DFT results

Within r²SCAN+rVV10 with HSE06 band edges, Te at the Sb position in trigonal SbI3 (μ_i fixed by the host's decomposition phases) is found to have a defect formation energy with E_F halfway between the VBM and CBM of 1.86 eV. Within r²SCAN+rVV10 with HSE06 band edges, Sb at the Se position in AgAuTeSe3 [P21/m] (4f position, fractional coordinates 0.06, 0.01, 0.29, optimal growth conditions for forming this defect) is found to have a defect formation energy with E_F halfway between the VBM and CBM of 0.95 eV.